Simulation summary

formula, symmetry, method, result
β-Li2TiO3, C2/c, rigid-ion Morse (force field), unit cell volume 437.4 Å³; number of formula units Z 8; volume per atom 9.113 Å³
GaTaO4, C2/m, r²SCAN, cell volume V 299.5 Å³; number of formula units Z 4; volume per atom 12.48 Å³